Within DFT (r2SCAN), Ni15RhZn4 [P4/mmm] is found to have a mean Bader basin volume (Ni) of 11.1 Å³, a mean Bader basin volume (Rh) of 14.2 Å³ and a mean Bader basin volume (Zn) of 10.5 Å³.

orthorhombic PmLuSe3 [Cmcm, no. 63] was studied in r²SCAN+rVV10 shifted to the HSE06 gap (remark: 4f levels left out), where its calculated onset above band gap equals 1.06 eV, its onset of direct absorption at 10 per μm equals 2.91 eV, its direct absorption at 589 nm equals 0.47 per μm and its efficiency of an ideal solar cell 0.5 μm thick by direct absorption equals 9.1 %.

Within DFT (r2SCAN), Sn2SeS3 [R-3m] (+2.4% biaxial strain in the (0001) plane, other dimensions held) is found to have a lowest optical phonon at the zone centre (negative if imaginary) of 59.91 cm⁻¹.

tetragonal Be2CdHgSe4 [I-4, no. 82] was studied in DFT (r2SCAN), where its lowest optical phonon at the zone centre (negative if imaginary) equals 47.32 cm⁻¹, its mean electronic relative permittivity equals 6.999 and its long-wavelength refractive index (mean over directions) equals 2.646.